Computed values

Calculations on the XPS O 1s signal of perovskite GdVO3 (reference: IrO2, in space group 136) with DFT-r2SCAN yield a core-level shift in the initial-state approximation of -0.89 eV.